First-principles data

| Crystal | Symmetry | System | Method | Remark | Result |
|---|---|---|---|---|---|
| SiS | Pmma | - | r²SCAN | - | enthalpy of formation -0.48 eV per atom |
| Al3PdCa3Si2 | P-62m | - | r²SCAN | - | real part of the dielectric function at 633 nm 9.8; imaginary part of the dielectric function at 633 nm 22 |
| Cmcm Nb2B3(010)/Pmn21 Cu3PSe4(110) | - | - | r2SCAN+rVV10 with HSE06 band edges | this method failed a lab check: a barrier's change between two metals on one substrate | Φ_Bn 0.65 eV; Φ_Bp 0.42 eV |
| Ag3Pd2Mg4 | P-3m1 | Zn_Mg (next to 7 Ag, 4 Mg and 3 Pd), 1 out of 16 | GGA-PBEsol | - | average DOS within approximately ±0.4 eV of the Fermi level 0.343 states/eV per atom |
| antipovite (Cu5O10P2) | - | temperature: 300, mass of: P, mass: 74.9 | Boltzmann equation in r2SCAN+U, with P's mass set to 74.9 | without scattering by spins | κ_ph along b (300 K, Peierls–Boltzmann equation, r²SCAN+U, mass substitution on one element) 1.66 W m-1 K-1; c-axis lattice thermal conductivity at 300 K from the Boltzmann transport equation in r2SCAN+U with the atomic mass of one element modified 1.53 W m-1 K-1 |
| Ti2Ca2O5Se2 | C2/m | - | r²SCAN | - | static dielectric constant κ 48.0 |
| Ta0.77La0.23Ox glass | - | - | r2SCAN+rVV10 | a learned potential made the glass | volumetric mass density 7.405 g cm⁻³; Young modulus 85.123 GPa; mean cation coordination number 6.156; avg. bond length 2.125 Å; formation energy -3.214 eV per atom |
| Sn3Si5GeC3 | Cm | +3% (001) biaxial strain | PET-OMAD-S (machine-learned potential) | - | lowest zone-center optical phonon frequency (negative if imaginary) 96.63 cm⁻¹ |